Computed values

crystal, space group, system, theory, remark, result
triclinic yttrium nickel bromide (Y6NiBr10), P-1, n-type conduction, HSE06 with spin–orbit coupling, -, Seebeck coefficient at 300 K (doping 1e+18 per cm³) -534 μV/K; Seebeck coefficient at 300 K (doping 1e+19 per cm³) -340 μV/K; Seebeck coefficient at 300 K (doping 1e+20 per cm³) -173 μV/K; Seebeck coefficient at 300 K (doping 1e+21 per cm³) -52 μV/K
BaLaAgTe2Se, Cmcm, electrons, HSE06 with spin–orbit coupling, -, Seebeck coefficient at 300 K (doping 1e+18 per cm³) -419 μV/K; Seebeck coefficient at 300 K (doping 1e+19 per cm³) -227 μV/K; Seebeck coefficient at 300 K (doping 1e+20 per cm³) -77 μV/K
rhombohedral O6Pb2SbTm, R-3, hole transport, hybrid DFT (HSE06), -, Seebeck coefficient at 300 K (doping 1e+18 per cm³) 616 μV/K; Seebeck coefficient at 300 K (doping 1e+19 per cm³) 418 μV/K; Seebeck coefficient at 300 K (doping 1e+20 per cm³) 227 μV/K; Seebeck coefficient at 300 K (doping 1e+21 per cm³) 78 μV/K
orthorhombic zirconium phosphide (ZrP2), Pnma, hole transport, r2SCAN with spin–orbit coupling, "The undoped crystal's own electrons and holes change the coefficient by 10 μV/K or more up to 10²¹ per cm³ at 300 K, up to 10²¹ at 600 K and up to 10²¹ at 900 K, and the second set's often at heavier doping and lower temperature too. Those values, of which some even have their sign reversed, hang on the overlap, and on giving electrons and holes the same relaxation time. r2SCAN can close a real gap. HSE06 gives these bands no gap", Seebeck coefficient at 300 K (doping 1e+20 per cm³) -3 μV/K; Seebeck coefficient at 300 K (doping 1e+21 per cm³) -2 μV/K